Calculated properties

| formula | symmetry | case | functional | surface energy γ [J m⁻²] |
|---|---|---|---|---|
| CaCd2P2 | P-3m1 | (10-10) surface, ending in half a plane of Ca over CdP | r2SCAN meta-GGA | 0.79 |